Calculated properties

Ti6CrRu5 (space group Immm) was studied in DFT (r2SCAN), where its EFG tensor eigenvalue V_zz for Cr equals -0.42 ×10²¹ V/m², its (V_xx − V_yy)/V_zz at the Cr site equals 0.02, its Cr quadrupolar coupling constant C_Q (absolute value) equals 1.53 MHz and its highest nuclear quadrupole resonance frequency of chromium equals 0.765 MHz.

Within r2SCAN+rVV10, Cs2MnTe3 (space group Cmcm) is found to have an EFG tensor eigenvalue V_zz for Cs of 3.59 ×10²¹ V/m², a (V_xx − V_yy)/V_zz at the Cs site of 0.84, a Cs quadrupolar coupling constant C_Q (absolute value) of 0.298 MHz, a highest nuclear quadrupole resonance frequency of cesium of 0.059 MHz, an EFG tensor eigenvalue V_zz for Mn of -4.45 ×10²¹ V/m² and a (V_xx − V_yy)/V_zz at the Mn site of 0.62.

Rb3Y2InS6 (space group C2/m) was studied in r2SCAN+rVV10, where its EFG tensor eigenvalue V_zz for Y equals 2.53 ×10²¹ V/m², its (V_xx − V_yy)/V_zz at the Y site equals 0.01, its EFG tensor eigenvalue V_zz for In equals 0.65 ×10²¹ V/m², its (V_xx − V_yy)/V_zz at the In site equals 0.33, its In quadrupolar coupling constant C_Q (absolute value) equals 12.2 MHz and its highest nuclear quadrupole resonance frequency of indium equals 2.02 MHz.

Within DFT (r2SCAN), TlSi3BO8 (space group P-1) is found to have an EFG tensor eigenvalue V_zz for Tl of 7.39 ×10²¹ V/m², a (V_xx − V_yy)/V_zz at the Tl site of 0.32, an EFG tensor eigenvalue V_zz for B of -0.27 ×10²¹ V/m², a (V_xx − V_yy)/V_zz at the B site of 0.72, a B quadrupolar coupling constant C_Q (absolute value) of 0.264 MHz and a highest nuclear quadrupole resonance frequency of boron of 0.143 MHz.

Cu2Sb (space group C2/m) was studied in r2SCAN+rVV10, where its EFG tensor eigenvalue V_zz for Sb equals -5.63 ×10²¹ V/m², its (V_xx − V_yy)/V_zz at the Sb site equals 0.77, its Sb quadrupolar coupling constant C_Q (absolute value) equals 73.9 MHz and its highest nuclear quadrupole resonance frequency of antimony equals 20.3 MHz.

Within r2SCAN+U, Cu2NiF9 (space group C2) is found to have an EFG tensor eigenvalue V_zz for Cu of 0.81 ×10²¹ V/m², a (V_xx − V_yy)/V_zz at the Cu site of 0.13, a Cu quadrupolar coupling constant C_Q (absolute value) of 4.32 MHz, a highest nuclear quadrupole resonance frequency of copper of 2.17 MHz, an EFG tensor eigenvalue V_zz for Ni of -15.6 ×10²¹ V/m² and a (V_xx − V_yy)/V_zz at the Ni site of 0.18.

Mg3Ir4Al (space group P4/mmm) was studied in DFT (r2SCAN), where its EFG tensor eigenvalue V_zz for Al equals -0.41 ×10²¹ V/m², its (V_xx − V_yy)/V_zz at the Al site equals 0.00, its Al quadrupolar coupling constant C_Q (absolute value) equals 1.47 MHz and its highest nuclear quadrupole resonance frequency of aluminum equals 0.440 MHz.

C16H18O2 (space group P2_1/c) was studied in r2SCAN+rVV10, where its EFG tensor eigenvalue V_zz for O equals 17.3 ×10²¹ V/m², its (V_xx − V_yy)/V_zz at the O site equals 0.69, its O quadrupolar coupling constant C_Q (absolute value) equals 10.7 MHz and its highest nuclear quadrupole resonance frequency of oxygen equals 2.98 MHz.

Cs2LiScAt6 (space group Fm-3m) was studied in r2SCAN+rVV10, where its EFG tensor eigenvalue V_zz for Cs equals 0.00 ×10²¹ V/m², its EFG tensor eigenvalue V_zz for Li equals 0.00 ×10²¹ V/m², its EFG tensor eigenvalue V_zz for Sc equals 0.00 ×10²¹ V/m², its EFG tensor eigenvalue V_zz for At equals 50.5 ×10²¹ V/m² and its (V_xx − V_yy)/V_zz at the At site equals 0.00.

Within DFT (r2SCAN), MnNi4Zn5 (space group P4/mmm) is found to have an EFG tensor eigenvalue V_zz for Mn of 0.65 ×10²¹ V/m², a (V_xx − V_yy)/V_zz at the Mn site of 0.00, a Mn quadrupolar coupling constant C_Q (absolute value) of 5.21 MHz and a highest nuclear quadrupole resonance frequency of manganese of 1.56 MHz.

Within r2SCAN+rVV10, Sr2MnSbSe5 (space group Cmc2_1) is found to have an EFG tensor eigenvalue V_zz for Mn of 0.84 ×10²¹ V/m², a (V_xx − V_yy)/V_zz at the Mn site of 0.37, a Mn quadrupolar coupling constant C_Q (absolute value) of 6.72 MHz, a highest nuclear quadrupole resonance frequency of manganese of 1.97 MHz, an EFG tensor eigenvalue V_zz for Sb of -11.1 ×10²¹ V/m² and a (V_xx − V_yy)/V_zz at the Sb site of 0.00.

BaOsO4Br (space group C2/m) was studied in r2SCAN+rVV10, where its EFG tensor eigenvalue V_zz for Ba equals 4.52 ×10²¹ V/m², its (V_xx − V_yy)/V_zz at the Ba site equals 0.81, its Ba quadrupolar coupling constant C_Q (absolute value) equals 25.8 MHz, its highest nuclear quadrupole resonance frequency of barium equals 14.3 MHz, its EFG tensor eigenvalue V_zz for Br equals 13.9 ×10²¹ V/m² and its (V_xx − V_yy)/V_zz at the Br site equals 0.01.